DFT results

1. CeCr2Na3Se6 (space group C2/m): DFT-r2SCAN Drude plasma energy ħΩ_p 0.44 eV, r.m.s. Fermi speed 0.86 ×10⁵ m/s, product of resistivity and mean free path 358 ×10⁻¹⁶ Ω m², minimum plasma energy ħω_p 0.34 eV, max. plasma freq. 0.48 eV, ρλ product along the best axis 310 ×10⁻¹⁶ Ω m²
2. Mg2Pt9Zr (space group P4/mmm): DFT-r2SCAN Drude plasma energy ħΩ_p 4.62 eV, r.m.s. Fermi speed 4.19 ×10⁵ m/s, product of resistivity and mean free path 10.6 ×10⁻¹⁶ Ω m², minimum plasma energy ħω_p 3.64 eV, max. plasma freq. 5.05 eV, ρλ product along the best axis 8.96 ×10⁻¹⁶ Ω m²
3. CuGa4Sr (space group Cmcm): DFT-r2SCAN Drude plasma energy ħΩ_p 5.33 eV, r.m.s. Fermi speed 8.44 ×10⁵ m/s, product of resistivity and mean free path 15.7 ×10⁻¹⁶ Ω m², minimum plasma energy ħω_p 4.91 eV, max. plasma freq. 5.87 eV, ρλ product along the best axis 13.7 ×10⁻¹⁶ Ω m²
4. Chevrel phase HoMo6Se8: DFT-r2SCAN Drude plasma energy ħΩ_p 1.25 eV, r.m.s. Fermi speed 1.53 ×10⁵ m/s, product of resistivity and mean free path 51.5 ×10⁻¹⁶ Ω m², minimum plasma energy ħω_p 0.86 eV, max. plasma freq. 1.78 eV, ρλ product along the best axis 25.5 ×10⁻¹⁶ Ω m²
5. ordered SrMg0.2Zn0.8 (space group P4/mmm): DFT-r2SCAN Drude plasma energy ħΩ_p 4.33 eV, r.m.s. Fermi speed 5.56 ×10⁵ m/s, product of resistivity and mean free path 16.6 ×10⁻¹⁶ Ω m², minimum plasma energy ħω_p 4.22 eV, max. plasma freq. 4.38 eV, ρλ product along the best axis 15.3 ×10⁻¹⁶ Ω m²
6. Mg2PPd4Pt2 (space group I4/mmm): DFT-r2SCAN Drude plasma energy ħΩ_p 3.90 eV, r.m.s. Fermi speed 4.88 ×10⁵ m/s, product of resistivity and mean free path 17.1 ×10⁻¹⁶ Ω m², minimum plasma energy ħω_p 3.78 eV, max. plasma freq. 3.97 eV, ρλ product along the best axis 17.1 ×10⁻¹⁶ Ω m²
7. CaN6Ta4 (space group Cmcm): DFT-r2SCAN Drude plasma energy ħΩ_p 2.83 eV, r.m.s. Fermi speed 4.79 ×10⁵ m/s, product of resistivity and mean free path 31.2 ×10⁻¹⁶ Ω m², minimum plasma energy ħω_p 0.92 eV, max. plasma freq. 4.15 eV, ρλ product along the best axis 15.9 ×10⁻¹⁶ Ω m²
8. Al2InSc5 (space group I4/mcm): DFT-r2SCAN Drude plasma energy ħΩ_p 1.92 eV, r.m.s. Fermi speed 2.12 ×10⁵ m/s, product of resistivity and mean free path 30.8 ×10⁻¹⁶ Ω m², minimum plasma energy ħω_p 1.80 eV, max. plasma freq. 1.99 eV, ρλ product along the best axis 28.7 ×10⁻¹⁶ Ω m²